Simulation summary

compound; symmetry; system; method; result
Pb₆STe₅; C2/m, no. 12; -2% biaxial strain in the (010) plane; r²SCAN; "longest S bond length in the first coordination shell 3.070 Å; strain along the (010) plane normal 1.426 %"
Cd4SSe3; Pm; -0.8% biaxial strain in the (001) plane; HSE; "longest S bond length in the first coordination shell 2.570 Å; strain along the (001) plane normal 0.848 %"